First-principles data

compound & symmetry & theory & result \\
\hline
Hf3VC4 & Pmmm & DFT-PBEsol & unit cell volume (Z = 1) 91.10 Å³; volume per atom 11.39 Å³ \\
MgScInAl intermetallic & Pmmm, No. 47 & DFT (r2SCAN) & unit cell volume 80.66 Å³; number of atoms in the cell 4 \\
BiSbTe3 & P21/m & PBE+D3(BJ) & unit cell volume (Z = 2) 329.6 Å³ \\
Fe2Mn2YGdSi4 & C222, No. 21 & DFT-PBEsol & unit cell volume 298.5 Å³; number of atoms in the cell 20; volume per atom 14.92 Å³ \\
La2GaMoO6 & P21/c & DFT (r2SCAN) & unit cell volume (Z = 2) 251.6 Å³; volume per atom 12.58 Å³ \\
Al2Mn4Bi2PbCaO16 & Pm, No. 6 & r²SCAN+U+rVV10 & unit cell volume 314.1 Å³; number of atoms in the cell 26 \\
gallium aluminum nitride (GaAl2N3) & P-3m1, No. 164 & DFT (r2SCAN) & unit cell volume (6 atoms) 51.71 Å³ \\
V2S2SeTe & P3m1, No. 156 & PBE+D3(BJ) & unit cell volume 112.3 Å³; number of formula units Z 1; volume per atom 18.72 Å³ \\
thallium aluminum fluoride (TlAlF4) & P4/mmm, No. 123 & DFT-PBEsol & unit cell volume 84.76 Å³; number of formula units Z 1 \\
SrLiC3O3N3 & C2/c, No. 15 & DFT (r2SCAN) & unit cell volume (Z = 8) 961.8 Å³; volume per atom 10.93 Å³ \\
VTaTi2HfC5 & Cm, No. 8 & DFT (r2SCAN) & unit cell volume 212.0 Å³; number of atoms in the cell 20 \\
Ba2CaAg3Sn4 intermetallic & P-4m2, No. 115 & DFT (r2SCAN) & unit cell volume 289.3 Å³; number of atoms in the cell 10 \\